InGa5Sb3Bi2As (Pmm2) by r²SCAN -> unit cell volume 357.4 Å³, number of formula units Z 1
CaInGeH (P3m1) by vdW-DF3-opt2 -> unit cell volume (4 atoms) 79.72 Å³
Li5TaO5 (C2/m) by GGA-PBEsol -> unit cell volume 212.2 Å³, number of atoms in the cell 22, volume per atom 9.646 Å³
C5H5NO3S (P21/c) by rVV10 -> unit cell volume 579.0 Å³, number of formula units Z 4, volume per atom 9.649 Å³
Hf4GeC2S (P-6m2) by r²SCAN -> unit cell volume (Z = 1) 122.9 Å³
Al6N5P (P3m1) by GGA-PBEsol -> unit cell volume 141.1 Å³, number of formula units Z 1
Mg7Si8O22(O2) (C2/m) by r²SCAN -> unit cell volume (Z = 2) 902.5 Å³, volume per atom 11.57 Å³
Sc2Zn4Al3 (Cmce) by r²SCAN -> unit cell volume 605.9 Å³, number of atoms in the cell 36